Simulation summary

r2SCAN gives Cu₂AuPSe₄ (I4̄2m) a P–Se nearest-neighbor distance of 2.28 angstrom, a Cu–Se nearest-neighbor distance of 2.40 angstrom and an Au–Se nearest-neighbor distance of 2.61 angstrom.
PBEsol gives Ga₂SiS (I4̄2d) a C44 of 45.54 GPa, a Hill-averaged Poisson ratio of 0.280, an aggregate compressional wave velocity VP of 5.524 km/s, a S-wave velocity of the polycrystalline material of 3.055 km/s and a ΘD (elastic) of 363.1 K.
r2SCAN predicts that Y₃NiRu (Pmmn) has an average volume of yttrium atoms by Bader partitioning of 18.3 Å^3, an average volume of nickel atoms by Bader partitioning of 26.8 Å^3 and an average volume of ruthenium atoms by Bader partitioning of 32.3 Å^3.
r2SCAN + SOC gives NbFeRuGa (F4̄3m) a magnetocrystalline anisotropy constant of 0.041 MJ/m³ and a magneto-crystalline anisotropy energy E_MCA of 0.014 meV per magnetic atom.
r2SCAN+U+rVV10 gives Co(OH)Cl (P6₃mc) a spacing between the uppermost valence band and the next one of like spin of 0.00 eV.
r2SCAN+rVV10 predicts that GeICl (Pnma) has an energy above the convex hull of 17 meV atom⁻¹, a cohesive energy of 2.89 eV per atom, a calculated density of 4.31 g/cm3 and an E_form (SOC) of -0.611 eV per atom.
r2SCAN+rVV10 predicts that BaThSbS (R3m) has a V/N of 31.9 Å³ per atom.
MS-B86bl gives zinc-blende BeO (+2% biaxial strain in the (110) plane) an E(ε) − E(0) of 8.251 meV atom⁻¹ and an average of the two in-plane principal stresses (tension taken as positive) of 9.540 GPa.
r2SCAN with HSE06 band edges predicts that a Ta self-interstitial in M-type LuTaO₄ has a full width at half maximum of the emission band at room temperature for hole capture at charge +3 of 0.61 eV.
PBEsol predicts that BaMgCuAs₂ (I4̄m2) has a lowest optical-branch frequency at the BZ center (negative for an imaginary mode) of 85.86 cm⁻¹.
r2SCAN+U gives VAsO₂Cl (P2₁/m) a magnetic moment per atom of 0.00 μ_B/atom.
r2SCAN predicts that Co₃IrSi₂P₂ (P2₁) has a magnetic moment per atom of 0.00 μ_B/atom.
LC-ωPBE predicts that Cu substituting for Mg (site 2 of 2) in MgTiSiO5 (P1) (1 in 4) (remark: doubtful) has a theoretical maximum gap around the Fermi energy of 9.151 eV.
r2SCAN+rVV10 predicts that SiGe(110) [F4̄3m] with a Hf(0001) [P6₃/mmc] overlayer (remark: this method failed a lab check: work of separation) has a separation work of 3.49 J m⁻².
r2SCAN predicts that Sr12Sn4N3 (P4/mmm) has a magnetic polarization J of 0.026 T and a spin polarisation at the Fermi level of -10 %.
r2SCAN gives GaAl4P5 (Imm2) a second-order elastic constant C44 of 67.8 GPa, a second-order elastic constant C55 of 68.0 GPa and a second-order elastic constant C66 of 36.2 GPa.